Simulation summary

crystal, space group, functional, result
Ba2BiCoO6, I4/mmm, r²SCAN, Co–O nearest-neighbor distance 1.84 Å; Bi–O nearest-neighbor distance 2.09 Å; Ba–O nearest-neighbor distance 2.91 Å
CaIn3, Pm-3m, PBEsol+D3(BJ), min. optical phonon freq. at Γ (imag. as negative) 85.12 cm-1